Compound & Space group & System & Method & Formation energy with respect to competing phases (PBEsol) [meV per atom] \\
\hline
LiPtGa2 & Fm-3m & compare: mixture & PBEsol against the same mixture & -3 \\